Computed values

Ba2 N1 [R-3m] by DFT (LDA) → unit cell volume (hexagonal axes, Z = 3) 278.7 Å³
alpha-KrF2 [I4/mmm] by rVV10 → unit cell volume (Z = 2) 109.6 Å³